DFT results

theta-Al<sub>2</sub>O<sub>3</sub>, V<sub>Al</sub>-Ga<sub>Al</sub> pair / HSE06 hybrid DFT / binding energy for neutral pair from neutral constituents (> 0 is attractive) -0.17 eV
baddeleyite-type HfO<sub>2</sub>, Sc<sub>Hf</sub>-La<sub>Hf</sub> pair / HSE06 hybrid DFT / binding energy for (La<sub>Hf</sub>–Sc<sub>Hf</sub>)<sup>-2</sup> from La<sub>Hf</sub><sup>-1</sup> + Sc<sub>Hf</sub><sup>-1</sup> (> 0 is attractive) -0.11 eV